MACE-MPA-0 (machine-learned potential) run on NiAuTe (P4/nmm) finished: unit cell volume (Z = 2) = 115.1 Å³
DFT (PBE) run on Ag3BSe3 (R-3c) finished: unit cell volume (hexagonal axes) = 2029 Å³, number of atoms in the cell = 84
DFT (PBEsol) run on alpha2-Ti3Ga finished: unit cell volume (8 atoms) = 126.1 Å³
r²SCAN+rVV10 run on SrSnGeSe4 (Ama2) finished: unit cell volume = 771.4 Å³, number of formula units Z = 4
DFT (r2SCAN) run on IrInSn (F-43m) finished: unit cell volume (Z = 4) = 255.5 Å³
DFT (PBEsol) run on PbZn3S3Te (R3m) finished: unit cell volume (hexagonal axes, 24 atoms) = 567.1 Å³
DFT-LDA run on AgIn2PSe2 (I-4m2) finished: unit cell volume = 314.8 Å³, number of atoms in the cell = 12
RPBE run on NaTi2CAs (P4mm) finished: unit cell volume = 102.2 Å³, number of atoms in the cell = 5
DFT (r2SCAN) run on Au5As3 (Amm2) finished: unit cell volume = 624.6 Å³, number of formula units Z = 4
DFT (r2SCAN) run on rock-salt CaSe (Fm-3m) finished: unit cell volume = 208.8 Å³, number of formula units Z = 4
PET-MAD-S 1.6 (machine-learned potential) run on Pb2SeTe (Cm) finished: unit cell volume = 776.5 Å³, number of atoms in the cell = 24
OFR2 run on SrCaCdGa (F-43m) finished: unit cell volume = 438.3 Å³, number of formula units Z = 4
DFT (PBE) run on K4EuSi2Te6 (R3) finished: unit cell volume (hexagonal axes) = 1475 Å³, number of formula units Z = 3
MS0 run on Hg4Tl8TeSeO2 (C2/m) finished: unit cell volume = 920.7 Å³, number of formula units Z = 2, volume per atom = 28.77 Å³
HISS run on TaIr5 (C2/m) finished: unit cell volume = 172.4 Å³, number of formula units Z = 2
DFT (PBEsol) run on TaWNb2Si4As4 (I4mm) finished: unit cell volume = 375.3 Å³, number of formula units Z = 2
DFT (PBEsol) run on Sc2GaN3 (P-3m1) finished: unit cell volume = 63.57 Å³, number of atoms in the cell = 6
r²SCAN+rVV10+SOC run on Nb2V2C3 (R3m) finished: unit cell volume (hexagonal axes) = 233.1 Å³, number of atoms in the cell = 21
r²SCAN+rVV10 run on SrCaPdZn (R3m) finished: unit cell volume (hexagonal axes, 12 atoms) = 365.4 Å³
r²SCAN+rVV10 run on Mo2TaSe2Te4 (P3m1) finished: unit cell volume (9 atoms) = 227.7 Å³
PBE+U run on t-ZrO2 finished: unit cell volume (6 atoms) = 69.56 Å³
r²SCAN+D3(BJ) run on CCl3F3Sn (C2/m) finished: unit cell volume = 754.0 Å³, number of atoms in the cell = 32
HSE06+D3(BJ) run on Hf2Br5Cl (Amm2) finished: unit cell volume = 459.0 Å³, number of formula units Z = 2
DFT-LDA run on GeSi3 (P-4m2) finished: unit cell volume = 163.5 Å³, number of formula units Z = 2, volume per atom = 20.44 Å³